DFT results

Calculations on hexagonal NiTaP (P63/mmc) with PBEsol+DMFT yield an electronic heat capacity coefficient γ of 2.490 mJ/(mol K²).
With PBEsol+DMFT, we obtain for trigonal Co3Os2Ge (P-3m1) an electronic heat capacity coefficient γ of 23.892 mJ/(mol K²).